r²SCAN+rVV10 run on SbTe2Se6 (space group C2/m) finished: net moment per formula unit = 0.00 μB
GGA-PBEsol run on FeNiAu₂ (space group P4mm, no. 99) finished: net moment per formula unit = 3.35 μB
vdW-DF3-opt2 run on Sc₅Pb₃ (space group P6₃/mcm, no. 193) finished: net moment per formula unit = 0.00 μB
PBEsol+SOC run on Hf₂TiAl (space group Fm3̄m, no. 225) (remark: another spin order may be lower) finished: net moment per formula unit = 1.50 μB
r²SCAN run on VCr₂Co₅ (space group I4/mmm, no. 139) finished: net moment per formula unit = 0.00 μB
r²SCAN run on KScS2 (space group R-3m) finished: net moment per formula unit = 0.00 μB
r²SCAN run on Sc4AsS3 (space group I4/mmm) finished: net moment per formula unit = 0.00 μB
r²SCAN run on LiCe₄OS₆ (space group P6₃mc, no. 186) finished: net moment per formula unit = 3.0 μB
r²SCAN+rVV10 run on Y₆AuTe₂ (space group Pnma, no. 62) finished: net moment per formula unit = 0.66 μB
r²SCAN run on Pd₉CoSn₂ (space group P4/mmm, no. 123) (remark: another spin order may be lower) finished: net moment per formula unit = 3.6 μB
r²SCAN run on CsCuO (space group Cmcm, no. 63) finished: net moment per formula unit = 0.00 μB
r²SCAN0 run on Ag₈Bi₇CrF₃₂ (space group C2/m, no. 12) (remark: the magnetic order is undecided) finished: net moment per formula unit = 3.00 μB
r²SCAN run on tetragonal CsAuI₃ (space group I4/mmm, no. 139) finished: net moment per formula unit = 0.00 μB
r²SCAN run on In3C2F (space group Pm) finished: net moment per formula unit = 0.00 μB
r²SCAN+rVV10 run on V₂SiSe₅ (space group P1̄, no. 2) finished: net moment per formula unit = 0.00 μB
r²SCAN run on Sr₂CrPd₃As₄ (space group P4̄m2, no. 115) finished: net moment per formula unit = 0.00 μB
r²SCAN run on SrAuSnF7 (space group Ima2) finished: net moment per formula unit = 0.00 μB
r²SCAN run on SrZrRuO6 (space group P-31c) finished: net moment per formula unit = 2.00 μB
r²SCAN run on VPd9Sn2 (space group P4/mmm) finished: net moment per formula unit = 0.00 μB
AM05 run on Sc₃CoPd₂Ag₃Zn₃ (space group Imm2, no. 44) (remark: another spin order may be lower) finished: net moment per formula unit = 0.62 μB
r²SCAN run on Na2GeOS2 (space group Cmc21) finished: net moment per formula unit = 0.00 μB
r²SCAN+rVV10 run on GdSeCl (space group Pmmn) finished: net moment per formula unit = 0.00 μB
r²SCAN run on Mg₆RhO₈ (space group Fm3̄m, no. 225) (remark: the magnetic order is undecided) finished: net moment per formula unit = 0.00 μB
r²SCAN run on Ni₂FeSe₄ (space group C2/m, no. 12) finished: net moment per formula unit = 1.77 μB